Simulation summary

| Crystal | Space group | Case | Method | Remark | Result |
|---|---|---|---|---|---|
| amorphous silicon zinc aluminum oxide (Si0.5Zn0.26Al0.24O1.62) | - | - | r²SCAN+rVV10 | a learned potential made the glass | volumetric mass density 3.128 g/cm3; E 79.595 GPa; mean coordination of the cations 4.075; average nearest-neighbor bond length 1.757 Å; energy of formation -2.733 eV per atom |
| Bi2Ge3Te6 | R3m | - | r²SCAN+rVV10 | - | elastic stiffness constant C11 76.3 GPa; elastic stiffness constant C12 19.4 GPa; elastic stiffness constant C13 20.2 GPa; elastic stiffness constant C33 36.0 GPa; elastic stiffness constant C44 25.8 GPa; elastic stiffness constant C14 -13.1 GPa |
| LaLuCo2Si2 | #74 | uniaxial strain ε = -1.2% along [100] | PET-OMat-S (machine-learned potential) | doubtful: it relaxed to a cell whose proportions differ from the given one's by over 8% | strain energy E_s 1.273 meV per atom; σ (uniaxial, tension positive) -1.899 GPa |
| CsAgBr2 | #129 | - | r²SCAN+rVV10 | - | modulus of rigidity 5.3 GPa; E 14.6 GPa; negative ratio of transverse to axial strain 0.38; ρ_calc 4.80 g/cm3; incompressibility K 19.7 GPa; universal anisotropy factor A_U 7.0 |
| Au2ZrGa | #225 | - | r2SCAN meta-GGA | - | 4p orbital population per Ga atom (occupied states) 2.6; E_F-referenced center of mass of the occupied Ga 4p partial DOS -3.92 eV |
| copper barium tin sulfide | #152 | Sn vacancy (VSn), at the defect's most favorable μ limit | r²SCAN with HSE06 band edges | - | defect formation energy ΔH_D,q (q = -4, E_F = E_V) 7.91 eV |
| gallium(III) arsenide | - | As self-interstitial (As_{i}), at the defect's most favorable μ limit | r²SCAN with HSE06 band edges | - | energy of defect formation with the Fermi level at the gap centre 3.82 eV |
| Ti3AsSe2 | #187 | - | r²SCAN+rVV10 | - | formation energy from the elements -1.18 eV per atom |